Computed values

We ran HSE06 on FrTlI2 in R-3m and found that its volume of the conventional unit cell (hexagonal axes, 12 atoms) is 638.2 Å³.
We ran r²SCAN on ZrCu2TeSe2 in C2/m, #12 and found that its volume of the conventional unit cell (24 atoms) is 564.2 Å³.
We ran PBEsol on Ir4Rh5Ni in P4/mmm and found that its volume of the conventional unit cell (10 atoms) is 134.3 Å³ and its volume per atom is 13.43 Å³.
When LaRhAsF in P4/nmm is calculated with PET-MAD-S 1.6 (machine-learned potential), the volume of the conventional unit cell (8 atoms) is 141.4 Å³.
When NbCoSn in P-62m is calculated with PET-OMat-S (machine-learned potential), the volume of the conventional unit cell (Z = 3) is 149.1 Å³.
When orthorhombic FeDyO3 is calculated with BLYP, the volume of the conventional unit cell is 236.2 Å³, the number of atoms in the cell is 20 and the volume per atom is 11.81 Å³.
When Co3Pt3MoTi in P-4m2, #115 is calculated with MACE-MPA-0 (machine-learned potential), the volume of the conventional unit cell is 110.2 Å³ and the number of formula units Z is 1.
When Pt4Na2SeS5 in Cm, #8 is calculated with PBEsol, the volume of the conventional unit cell is 495.8 Å³ and the number of formula units Z is 2.
We ran rev-vdW-DF2 on Re2HfS3Se2Te in Cm, #8 and found that its volume of the conventional unit cell is 368.1 Å³, its number of atoms in the cell is 18 and its volume per atom is 20.45 Å³.
When Li2SO4 in Fddd, #70 is calculated with PBEsol, the volume of the conventional unit cell (Z = 8) is 563.4 Å³.
We ran r²SCAN on PtRhCr2 in I-4m2, #119 and found that its volume of the conventional unit cell is 112.3 Å³ and its number of atoms in the cell is 8.
We ran PBEsol on In2NaSbTe2 in I-4m2, #119 and found that its volume of the conventional unit cell is 443.5 Å³, its number of atoms in the cell is 12 and its volume per atom is 36.96 Å³.
We ran r²SCAN on Sc2GeSe in R-3m, #166 and found that its volume of the conventional unit cell (hexagonal axes, Z = 3) is 250.8 Å³.
When rock-salt ScS in Fm-3m is calculated with PBE, the volume of the conventional unit cell (8 atoms) is 141.6 Å³.
When TaW2Ru in F-43m is calculated with PET-OMAD-S (machine-learned potential), the volume of the conventional unit cell (Z = 4) is 249.4 Å³ and the volume per atom is 15.59 Å³.
We ran PET-OMat-S (machine-learned potential) on FeSi-type CoGe and found that its volume of the conventional unit cell (8 atoms) is 99.93 Å³.
When KSb5S8 in Pc, #7 is calculated with optB88-vdW, the volume of the conventional unit cell is 1476 Å³ and the number of formula units Z is 4.
When Zn27O26Se in F-43m, #216 is calculated with HSE06, the volume of the conventional unit cell is 2646 Å³ and the number of formula units Z is 4.
We ran r²SCAN on MgNaF3 in R3c, #161 and found that its volume of the conventional unit cell (hexagonal axes, 30 atoms) is 341.1 Å³.
When BiAuTe2 in R-3m, #166 is calculated with r²SCAN, the volume of the conventional unit cell (hexagonal axes, 12 atoms) is 343.6 Å³.
We ran PBEsol on NbV2TiO8 in Pm, #6 and found that its volume of the conventional unit cell is 201.6 Å³, its number of formula units Z is 1 and its volume per atom is 16.80 Å³.
When Hg2Pd4Mg3 in P-3m1, #164 is calculated with r²SCAN, the volume of the conventional unit cell (9 atoms) is 152.0 Å³ and the volume per atom is 16.89 Å³.
We ran revPBE+D3(BJ) on Cd4SSeTe2 in Pm, #6 and found that its volume of the conventional unit cell is 241.2 Å³ and its number of formula units Z is 1.
We ran PET-OMat-S (machine-learned potential) on MnOF in P4_12_12, #92 (remark: not the ground state) and found that its volume of the conventional unit cell (12 atoms) is 135.0 Å³.